{"compound": "hexagonal Mn₂Ge", "space_group": "P6₃/mmc, No. 194", "method": "DFT (r2SCAN)", "orientation-averaged linear expansion coefficient α(300 K) [10⁻⁶/K]": 18.0, "coefficient of thermal expansion at 300 K in the full quasiharmonic approximation [10⁻⁶/K]": 19.9, "electronic thermal expansion coefficient α_el [10⁻⁶/K]": -0.1, "mode-averaged Grüneisen parameter ⟨γ⟩ at T = 300 K": 1.62, "thermal pressure coefficient γ_V at 300 K [MPa/K]": 4.4, "zero-point volume expansion [% of volume]": 0.68}
{"compound": "trigonal platinum ditelluride", "space_group": "P-3m1, No. 164", "experiment": "linear thermal expansion coefficient = 5.8 10⁻⁶/K (Cd(OH)2 type, powder, along a, 293 to 1143 K, high-temperature X-ray diffraction)", "method": "r2SCAN+rVV10", "orientation-averaged linear expansion coefficient α(300 K) [10⁻⁶/K]": 11.7, "coefficient of thermal expansion at 300 K in the full quasiharmonic approximation [10⁻⁶/K]": 13.9, "electronic thermal expansion coefficient α_el [10⁻⁶/K]": -0.1, "mode-averaged Grüneisen parameter ⟨γ⟩ at T = 300 K": 0.96, "thermal pressure coefficient γ_V at 300 K [MPa/K]": 1.6, "zero-point volume expansion [% of volume]": 0.24}
{"compound": "tetragonal Nb₄O₅", "space_group": "P4₂/nmc, No. 137", "method": "DFT (r2SCAN)", "orientation-averaged linear expansion coefficient α(300 K) [10⁻⁶/K]": 5.5, "average linear thermal expansion coefficient between 300 and 1000 K [10⁻⁶/K]": 6.7, "coefficient of thermal expansion at 300 K in the full quasiharmonic approximation [10⁻⁶/K]": 5.7, "mode-averaged Grüneisen parameter ⟨γ⟩ at T = 300 K": 1.49, "thermal pressure coefficient γ_V at 300 K [MPa/K]": 4.0, "zero-point volume expansion [% of volume]": 0.57}
{"compound": "orthorhombic dicalcium aluminate", "space_group": "Ima2, No. 46", "method": "DFT (r2SCAN)", "orientation-averaged linear expansion coefficient α(300 K) [10⁻⁶/K]": 9.8, "coefficient of thermal expansion at 300 K in the full quasiharmonic approximation [10⁻⁶/K]": 10.6, "mode-averaged Grüneisen parameter ⟨γ⟩ at T = 300 K": 1.65, "thermal pressure coefficient γ_V at 300 K [MPa/K]": 4.4, "zero-point volume expansion [% of volume]": 0.93, "300 K volume [Å3/atom]": 11.44}